Task: estimate the r2SCAN result for the (101) facet of CaPd₂Ge₂ in I4/mmm, tetragonal (Ca termination above Pd).
Answer: workfunction 2.44 eV

Q: What does r2SCAN give for the (103) surface of Sr4V3O10 in I4/mmm (ending in Sr over O and VO)?
A: The workfunction is 2.63 eV.

Q: What does PBEsol give for the (011̄1) facet of Zr₂Nb₃Fe₇ in P3̄m1, trigonal?
A: The workfunction is 3.43 eV.

Q: What does r2SCAN give for the (010) facet of La₂Sn₅ in Cmmm, orthorhombic (Sn termination above La)?
A: The workfunction is 3.33 eV.

Task: estimate the r2SCAN result for the (110) facet of Sc₂Cr₃Si₄ in P4₁2₁2, tetragonal (Sc₄CrSi₄ termination above 2 Si).
Answer: workfunction 4.12 eV

Q: What does r2SCAN give for the (111) surface of half-Heusler MnIrSb in F-43m (ending in Sb over Ir)?
A: The workfunction is 4.60 eV.

Task: estimate the r2SCAN+rVV10 result for the (011̄3) facet of Ca₃Au₂Bi in P3̄m1, trigonal.
Answer: workfunction 3.20 eV

Q: What does r2SCAN give for the (0001) facet of LaPt₂B in P6₂22, hexagonal (B termination above LaPt₂)?
A: The workfunction is 3.79 eV.

Q: What does r2SCAN give for the (201) surface of Mn2CoB2 in P4/mbm?
A: The workfunction is 4.86 eV.

Task: estimate the r2SCAN result for the (101̄0) facet of SrIr₂P₂ in P3₂21, trigonal (P termination above Sr).
Answer: workfunction 3.26 eV

Task: estimate the PBEsol result for the (110) surface of TiMoSi4 in C2/m (10.1 Å film).
Answer: workfunction 4.03 eV

Task: estimate the r2SCAN result for the (112̄0) facet of TmRhSn in P6̄2m, hexagonal (Sn termination above 2 Tm).
Answer: workfunction 3.66 eV

Q: What does r2SCAN give for the (0001) facet of hexagonal magnesium diboride (half a layer of Mg termination above 2 B)?
A: The workfunction is 3.58 eV.

Q: What does r2SCAN give for the (10-11) surface of ZrTi2Ni9 in R-3m (no spin)?
A: The workfunction is 4.64 eV.

Task: estimate the r2SCAN result for the (11-20) surface of NaRhSe2 in R-3m (3.8 Å film).
Answer: workfunction 4.30 eV

Q: What does PBEsol give for a sheet of AgSbGa2S5 (+1% biaxial strain in its plane) (remark: doubtful: the k-mesh, or the interpolation on it, may be too coarse)?
A: The workfunction is 4.03 eV.

Task: estimate the r2SCAN result for the (112̄0) facet of YSiO in R3̄m, rhombohedral (film thickness 5.6 Å) (remark: doubtful).
Answer: workfunction 3.43 eV

Q: What does r2SCAN give for the (111) facet of PdZn₃ in I4/mmm, tetragonal?
A: The workfunction is 4.53 eV.

Q: What does SOGGA give for the (10-11) surface of Ir2Cu3 in R-3m (9.2 Å film)?
A: The workfunction is 4.93 eV.

Q: What does r2SCAN give for the (011) facet of Ho₂CuGe₆ in Amm2, orthorhombic (Ge termination above Ho, Ge and Ge)?
A: The workfunction is 4.07 eV.

Task: estimate the r2SCAN result for the (001) surface of YPt3P in P4mm (ending in Y over Pt).
Answer: workfunction 3.55 eV

Task: estimate the r2SCAN result for the (321) facet of VW₃ in Pm3̄n, cubic.
Answer: workfunction 4.16 eV

Q: What does r2SCAN give for the (021) facet of Zr₂Ni₆Cu in C2/m, monoclinic (spin-paired calculation)?
A: The workfunction is 4.28 eV.

Q: What does r2SCAN give for the (101̄0) facet of RbNi₂In₉ in P6/mmm, hexagonal (spin-paired calculation)?
A: The workfunction is 3.34 eV.